With DFT (PBEsol), we obtain for rhombohedral GeH6K2O6 (R-3, no. 148) a lowest zone-center optical phonon frequency (negative if imaginary) of 96.24 cm⁻¹, a direction-averaged optical dielectric constant of 2.809, a directionally averaged long-wavelength refractive index of 1.676 and a double refraction (n_e − n_o) of 0.026. With r2SCAN meta-GGA, we obtain for Sc6CBi2 (Fm-3m) a cell volume per atom of 21.2 Å³ per atom. With r2SCAN+rVV10, we obtain for monoclinic Se2Ta (C2/m, no. 12) a R(450 nm) of 25 %, a R(550 nm) of 43 %, a R(633 nm) of 47 % and a R(650 nm) of 47 %. Calculations on the (100) surface of Ca2Pt6B (Fm-3m) (ending in half a plane of Ca2Pt2 over Pt4B) with r2SCAN meta-GGA yield a direction-averaged surface stress (tensile positive) of 0.8 N/m. With r2SCAN meta-GGA, we obtain for cubic Nb3Sb2Te5 (I-43m, no. 217) a fraction of the positive contribution to thermal expansion canceled by modes with negative Grüneisen parameters at 300 K (r2SCAN) of 0.00 %, a r2SCAN full-QHA average linear CTE at 300 K of 8.8 ppm/K and a classical-limit thermal pressure coefficient (r2SCAN) of 2.56 MPa/K. With the Boltzmann equation for a metal (r2SCAN, scaled by Ziman's formula, with PBEsol's spin-orbit correction), we obtain for ZrTaB4 (P6/mmm) (spin-orbit: if heavy) a phonon-limited resistivity at 77 K from the Ziman formula (r2SCAN, including any spin-orbit correction) of 0.56 μΩ-cm. Calculations on a neutral Ni vacancy in ScNi5 (P6/mmm) (site 2c at 1/3 2/3 0, Ni-rich) with r2SCAN meta-GGA yield a ΔE_f without atomic relaxation of 1.45 eV and a change in total magnetic moment of -0.4 μB. With r2SCAN meta-GGA, we obtain for parawollastonite (CaO3Si) (P21/c, no. 14) (at 600 K) a lattice thermal conductivity along the a axis of 2.3 W/m·K, a κ_L along b of 3.6 W/m·K and a κ_ph ∥ c of 2.1 W/m·K. Calculations on P63mc MoN(10-10) on P42/nmc ZrO2(001) with r2SCAN+rVV10 (remark: this method failed a lab check: work of separation) yield a work of interfacial separation of 2.52 J/m^2. With rVV10, we obtain for 1T-S2V (P-3m1, no. 164) (+1.12% shear strain between [11-20] and [0001]) a net spin moment of 0.19 Bohr magnetons per atom. With r2SCAN+rVV10, we obtain for orthorhombic As3Cd3CsMg (Pmm2, no. 25) an electron band mass of 0.16 m0. With r2SCAN+rVV10, we obtain for orthorhombic Au3Bi2Sn (Cmcm, no. 63) a modulus of rigidity of 20.4 GPa, a Young modulus of 57.0 GPa, a Poisson ratio (ν) of 0.40, a density ρ of 12.8 g/cm^3, a bulk modulus of 90.9 GPa and a universal elastic anisotropy index of 1.3.